Calculated properties

Formula & Symmetry & Theory & Result \\
\hline
Sr$_{18}$La$_{2}$MgRu$_{9}$O$_{40}$ & #12 & r2SCAN & conventional cell volume 1917 Å³; number of formula units Z 2 \\
CaAu$_{3}$Si$_{2}$ & #191 & r2SCAN & conventional cell volume 115.0 Å³; number of atoms in the cell 6 \\
Na$_{2}$AgAs & #63 & r2SCAN & conventional cell volume (Z = 4) 362.9 Å³ \\
rhombohedral antimony triselenide & - & rev-vdW-DF2 & conventional cell volume (hexagonal axes, 15 atoms) 416.9 Å³ \\